Computed values

* AgCu2Ga2 (space group Cmmm, orthorhombic): r²SCAN hyperbolic bandwidth 0.00 eV, ⟨ε_2^inter⟩ (800–2500 nm) 35
* In7LaPt2 (space group I4/mmm, tetragonal): r²SCAN hyperbolic bandwidth 0.00 eV, ⟨ε_2^inter⟩ (800–2500 nm) 37
* Au6LaZn6 (space group Immm, orthorhombic): r²SCAN hyperbolic bandwidth 0.00 eV, ⟨ε_2^inter⟩ (800–2500 nm) 61
* In4Pd (space group P4/mmm, tetragonal): r²SCAN hyperbolic bandwidth 0.00 eV, ⟨ε_2^inter⟩ (800–2500 nm) 39
* Ca3Pt8Sb (space group R3m, rhombohedral): r²SCAN hyperbolic bandwidth 0.00 eV, ⟨ε_2^inter⟩ (800–2500 nm) 44
* Zr2Rh3Al (space group P63/mmc): r²SCAN hyperbolic bandwidth 0.00 eV, ⟨ε_2^inter⟩ (800–2500 nm) 47
* Ca3Ru (space group Cmcm, orthorhombic): r²SCAN+rVV10 hyperbolic bandwidth 0.00 eV, ⟨ε_2^inter⟩ (800–2500 nm) 27
* CuGe3Ir4Y2 (space group P-4m2, tetragonal): r²SCAN hyperbolic bandwidth 0.00 eV, ⟨ε_2^inter⟩ (800–2500 nm) 31
* Cu3Ge4La2Rh (space group P-4m2, tetragonal): r²SCAN hyperbolic bandwidth 0.00 eV, ⟨ε_2^inter⟩ (800–2500 nm) 33
* IrRh9V2 (space group P4/mmm, tetragonal): r²SCAN hyperbolic bandwidth 0.00 eV, ⟨ε_2^inter⟩ (800–2500 nm) 97
* CoMg3Y4 (space group P4/mmm, tetragonal): r²SCAN hyperbolic bandwidth 0.00 eV, ⟨ε_2^inter⟩ (800–2500 nm) 30
* Sc4Ir3Zn (space group I4/mmm): r²SCAN hyperbolic bandwidth 0.00 eV, ⟨ε_2^inter⟩ (800–2500 nm) 47
* AlCu2La8 (space group C2/m, monoclinic): r²SCAN hyperbolic bandwidth 0.00 eV, ⟨ε_2^inter⟩ (800–2500 nm) 57
* Ag2AuCa4In (space group R-3m, rhombohedral): r²SCAN hyperbolic bandwidth 0.00 eV, ⟨ε_2^inter⟩ (800–2500 nm) 48
* MgRh4Sn3Y2 (space group P-4m2, tetragonal): r²SCAN hyperbolic bandwidth 0.00 eV, ⟨ε_2^inter⟩ (800–2500 nm) 33
* Au2Ga8Pd3 (space group Cmmm, orthorhombic): r²SCAN hyperbolic bandwidth 0.00 eV, ⟨ε_2^inter⟩ (800–2500 nm) 51
* SeTe3 (space group Cmmm, orthorhombic): r²SCAN+rVV10 hyperbolic bandwidth 0.00 eV, ⟨ε_2^inter⟩ (800–2500 nm) 25
* GeMg2SrZn (space group I4mm, tetragonal): r²SCAN hyperbolic bandwidth 0.00 eV, ⟨ε_2^inter⟩ (800–2500 nm) 11
* Ca2Cu5Si3 (space group Ibam, orthorhombic): r²SCAN hyperbolic bandwidth 0.00 eV, ⟨ε_2^inter⟩ (800–2500 nm) 48
* GeRh2Y (space group P63/mmc, hexagonal): r²SCAN hyperbolic bandwidth 0.00 eV, ⟨ε_2^inter⟩ (800–2500 nm) 50
* NbNi12Sn3 (space group P4/mmm, tetragonal): r²SCAN hyperbolic bandwidth 0.00 eV, ⟨ε_2^inter⟩ (800–2500 nm) 62
* AgGa8 (space group I4/mmm, tetragonal): r²SCAN hyperbolic bandwidth 0.00 eV, ⟨ε_2^inter⟩ (800–2500 nm) 112
* Mg2RhPt5 (space group Pbam): r²SCAN hyperbolic bandwidth 0.00 eV, ⟨ε_2^inter⟩ (800–2500 nm) 43
* CuInSc (space group P-6m2, hexagonal): r²SCAN hyperbolic bandwidth 0.11 eV, ⟨ε_2^inter⟩ (800–2500 nm) 21
* Fe2MoRh5 (space group I4/mmm, tetragonal): r²SCAN hyperbolic bandwidth 0.00 eV, ⟨ε_2^inter⟩ (800–2500 nm) 78
* AuLa2Rh (space group R-3m, rhombohedral): r²SCAN hyperbolic bandwidth 0.00 eV, ⟨ε_2^inter⟩ (800–2500 nm) 25
* BaIn2Pd2 (space group C2/m, monoclinic): r²SCAN hyperbolic bandwidth 0.00 eV, ⟨ε_2^inter⟩ (800–2500 nm) 31
* NiYZn (space group P-62m, hexagonal): r²SCAN hyperbolic bandwidth 0.00 eV, ⟨ε_2^inter⟩ (800–2500 nm) 43
* BiC2Hf4Zn (space group P-6m2, hexagonal): r²SCAN hyperbolic bandwidth 0.00 eV, ⟨ε_2^inter⟩ (800–2500 nm) 38
* RhTaTi3 (space group C2/m, monoclinic): r²SCAN hyperbolic bandwidth 0.00 eV, ⟨ε_2^inter⟩ (800–2500 nm) 49
* NbZn13 (space group C2/m): r²SCAN hyperbolic bandwidth 0.00 eV, ⟨ε_2^inter⟩ (800–2500 nm) 52
* AuIrMg5 (space group P4/mmm, tetragonal): r²SCAN hyperbolic bandwidth 0.00 eV, ⟨ε_2^inter⟩ (800–2500 nm) 32